Simulation summary

face-centered cubic Al(100) on monoclinic Y2Si2O7(110) | r2SCAN+rVV10 with HSE06 band edges (remark: this method failed a lab check: a barrier's change between two metals on one substrate) | electron injection barrier: 1.62 eV | hole injection barrier: 4.99 eV
1L WS2 supported on Pb(111) | r2SCAN+rVV10 with HSE06 band edges (remark: this method failed a lab check: a barrier's change between two contacts, against spectra) | electron injection barrier: 0.415 eV | hole injection barrier: 1.651 eV
Si(100) covered by HfOs | r2SCAN with HSE06 band edges (remark: this method failed its lab check) | electron injection barrier: 0.33 eV | hole injection barrier: 0.79 eV
a-Si0.7Sr0.3O1.7–GaN interface | r2SCAN with hybrid band edges (remark: a learned potential made the glass; this method failed a lab check: barrier for electrons) | ΔEc (insulator relative to the semiconductor): 3.135 eV
1L PdSe2 supported on 1T-TaSe2 | r2SCAN+rVV10 with HSE06 band edges (remark: this method failed a lab check: a barrier's change between two contacts, against spectra) | electron injection barrier: 1.227 eV | hole injection barrier: 1.018 eV
BeTe(001) covered by ZrSi | r2SCAN with HSE06 band edges (remark: this method failed a lab check: a barrier's change between two contacts on one III–V crystal; this method failed a lab check: a barrier's change between two nitrides or other such compounds on Si or Ge) | electron injection barrier: 1.55 eV | hole injection barrier: 0.854 eV
tetragonal WSi2(001) on cubic MgSe2(100) | r2SCAN+rVV10 with HSE06 band edges (remark: this method failed a lab check: a barrier's change between two metals on one substrate) | electron injection barrier: 1.24 eV | hole injection barrier: 1.43 eV
Si(111) covered by Ru2Si, with segregated P | r2SCAN with HSE06 band edges (remark: this method failed its lab check) | electron injection barrier: 0.53 eV | hole injection barrier: 0.58 eV
AlSb(001) covered by YRh | r2SCAN with HSE06 band edges (remark: this method failed its lab check) | electron injection barrier: 0.71 eV | hole injection barrier: 0.86 eV
Cmcm Pd3S(001) on I4/mmm Sr3Ti2O7(001) | r2SCAN+rVV10 with HSE06 band edges (remark: this method failed a lab check: a barrier's change between two metals on one substrate) | electron injection barrier: 1.38 eV | hole injection barrier: 2.08 eV
Si(111) covered by Y3Si5, with segregated S | r2SCAN with HSE06 band edges (remark: this method failed its lab check) | electron injection barrier: 0.27 eV | hole injection barrier: 0.85 eV
orthorhombic TiGe2(010) on orthorhombic Si2CN4(100) | r2SCAN+rVV10 with HSE06 band edges (remark: this method failed a lab check: a barrier's change between two metals on one substrate) | electron injection barrier: 2.74 eV | hole injection barrier: 3.03 eV
marcasite-type NiSb2(010) on cubic CeO2(110) | r2SCAN+rVV10 with HSE06 band edges (remark: this method failed a lab check: a barrier's change between two metals on one substrate) | electron injection barrier: 0.75 eV | hole injection barrier: 2.73 eV
a-Hf0.8Mg0.2O1.8–GaN interface | r2SCAN with hybrid band edges (remark: a learned potential made the glass; this method failed a lab check: barrier for electrons) | ΔEc (insulator relative to the semiconductor): 1.97 eV
P6/mmm LaGa2(10-11) on P63/mmc CuAlO2(10-10) | r2SCAN+rVV10 with HSE06 band edges (remark: this method failed a lab check: a barrier's change between two metals on one substrate) | electron injection barrier: 1.07 eV | hole injection barrier: 2.43 eV
GaP(100) covered by YSi | r2SCAN with HSE06 band edges (remark: this method failed a lab check: a barrier's change between two contacts on one III–V crystal; this method failed a lab check: a barrier's change between two nitrides or other such compounds on Si or Ge) | electron injection barrier: 1.05 eV | hole injection barrier: 1.19 eV